First-principles data

crystal; space group; experimental value; method; remark; result
non-crystalline (SiO2)0.778(La2O3)0.072(ZrO2)0.111(P2O5)0.039; -; -; r2SCAN+rVV10; a learned potential made the glass; "density (d) 3.143 g cm⁻³; modulus of elasticity 60.445 GPa; avg. CN of cations 4.482; avg. bond length 1.841 Å; formation energy per atom (E_form) -3.090 eV per atom"
Ge2NbO6; P21/c; -; DFT-r2SCAN; -; "theoretical density 6.16 g cm⁻³; ΔE vs. competing phases 78 meV/atom; atomization energy per atom 5.58 eV per atom"
MgZn2Se3; Pmn21; -; DFT-r2SCAN; -; "theoretical density 4.545 g cm⁻³; average nearest-neighbor distance 2.471 Å; unit-cell parameter a 4.066 Å; b-axis lattice constant 12.27 Å; lattice constant c 5.744 Å; ⟨d⟩ from the Se site to its 4 NNs 2.495 Å"
MgZnS2; R3m; -; DFT-r2SCAN; -; "theoretical density 3.03 g cm⁻³; ΔE vs. competing phases 34 meV/atom; atomization energy per atom 3.57 eV per atom"
Zr2Fe3Co; R-3m; -; DFT-r2SCAN; -; "theoretical density 7.66 g cm⁻³; ΔE vs. competing phases 24 meV/atom; atomization energy per atom 5.22 eV per atom; DOS at E_F 0.70 per eV per atom"
Mg2SeS; I-42d; -; DFT-r2SCAN; -; "theoretical density 2.71 g cm⁻³; ΔE vs. competing phases 22 meV/atom; atomization energy per atom 3.78 eV per atom"
Ti2VSb; P42/mmc; -; DFT-r2SCAN; -; theoretical density 6.57 g cm⁻³
bornhardtite (Co3Se4); -; density 6.17 g/cm³ (bornhardtite); DFT-r2SCAN; -; "theoretical density 6.974 g cm⁻³; average nearest-neighbor distance 2.285 Å; unit-cell parameter a 9.791 Å; mean first-shell distance at the Co site 2.344 Å"
ZnHfN; Pc; -; DFT-r2SCAN; -; "theoretical density 11.11 g cm⁻³; ΔE vs. competing phases 55 meV/atom; atomization energy per atom 5.43 eV per atom; DOS at E_F 0.15 per eV per atom"
TaTi3C2N2; P3m1; -; DFT-PBEsol; -; "theoretical density 7.539 g cm⁻³; average nearest-neighbor distance 2.164 Å; unit-cell parameter a 3.012 Å; lattice constant c 10.56 Å; ⟨d⟩ from the Ti site to its 6 NNs 2.173 Å"
wurtzite AlN; P63mc; density 3.26 g/cm³ (2H), cohesive energy 5.76 eV per atom (heats of formation); DFT-r2SCAN; -; "theoretical density 3.27 g cm⁻³; atomization energy per atom 5.82 eV per atom"
Ti3WN2; Imm2; -; DFT-r2SCAN; -; "theoretical density 7.923 g cm⁻³; average nearest-neighbor distance 2.032 Å; unit-cell parameter a 4.101 Å; b-axis lattice constant 4.234 Å; lattice constant c 8.582 Å; ⟨d⟩ from the W site to its 3 NNs 2.055 Å"
non-crystalline (ZrO2)0.773(Al2O3)0.227; -; -; r2SCAN+rVV10; a learned potential made the glass; mass per unit volume 4.76 g cm⁻³
amorphous Si20Te70.4Se9.6; -; -; a learned potential; -; "mass per unit volume 4.696 g cm⁻³; atom density 27.449 atoms/nm³; ⟨CN⟩ 2.501"
CoS; R3m; CoS (P63/mmc): density 5.45 g/cm³ (sulfur-rich CoS1+x, x = 0.04-0.13), cohesive energy 805 kJ/mol, or 4.17 eV per atom (heats of formation); DFT-r2SCAN; -; "theoretical density 5.74 g cm⁻³; ΔE vs. competing phases 142 meV/atom; atomization energy per atom 4.21 eV per atom; DOS at E_F 0.36 per eV per atom"
MgSc3C; Pm-3m; -; DFT-r2SCAN; -; "theoretical density 2.890 g cm⁻³; average nearest-neighbor distance 2.499 Å; unit-cell parameter a 4.616 Å; ⟨d⟩ from the Sc site to its 2 NNs 2.308 Å"
UV(BO3)2; R-3; -; r2SCAN+U; -; theoretical density 6.10 g cm⁻³
RhTe5; Cmmm; -; r2SCAN+rVV10; elastically unstable; theoretical density 7.08 g cm⁻³
amorphous Hf51Zr25Al14Ti10 oxide; -; -; r2SCAN+rVV10; a learned potential made the glass; mass per unit volume 7.35 g cm⁻³
MoPt3; R-3m; -; DFT-r2SCAN; -; "theoretical density 18.50 g cm⁻³; average nearest-neighbor distance 2.738 Å; unit-cell parameter a 2.775 Å; lattice constant c 27.51 Å; ⟨d⟩ from the Pt site to its 12 NNs 2.798 Å"
BaPtAs2O5; Pnma; -; DFT-r2SCAN; -; "theoretical density 6.04 g cm⁻³; atomization energy per atom 4.81 eV per atom"
amorphous Al72Ti15Te13 oxide; -; -; r2SCAN+rVV10; a learned potential made the glass; "density (d) 3.712 g cm⁻³; modulus of elasticity 127.950 GPa; avg. CN of cations 4.708; avg. bond length 1.853 Å; formation energy per atom (E_form) -2.915 eV per atom"
MoRuSi; F-43m; -; r2SCAN+rVV10; -; "theoretical density 7.79 g cm⁻³; ΔE vs. competing phases 205 meV/atom; atomization energy per atom 6.10 eV per atom; DOS at E_F 0.09 per eV per atom"
non-crystalline (HfO2)0.788(Ta2O5)0.212; -; -; r2SCAN+rVV10; a learned potential made the glass; mass per unit volume 9.00 g cm⁻³